Calculated properties

## Sc₄RhZn (F4̄3m)
r2SCAN results
wavelength at the reflectance minimum: 430 nm
dip reflectance: 44 %

## Sr₂Pd₄BiSb₃ (P4̄m2)
r2SCAN results
wavelength at the reflectance minimum: 460 nm
dip reflectance: 22 %

## MgCu₅Al₇ (Imm2)
r2SCAN results
wavelength at the reflectance minimum: 650 nm
dip reflectance: 66 %

## Sc₆WTe₂ (P6̄2m)
r2SCAN results
wavelength at the reflectance minimum: 520 nm
dip reflectance: 44 %

## TiNi₃ (P6₃/mmc)
r2SCAN results
wavelength at the reflectance minimum: 670 nm
dip reflectance: 62 %

## Sc₄Ru₅Ga (P4/mmm)
r2SCAN results
wavelength at the reflectance minimum: 590 nm
dip reflectance: 34 %

## SrRh2Zn2 (I4/mmm)
r2SCAN results
wavelength at the reflectance minimum: 470 nm
dip reflectance: 45 %

## Zr₂MoGa₂ (P4/mbm)
r2SCAN results
wavelength at the reflectance minimum: 740 nm
dip reflectance: 41 %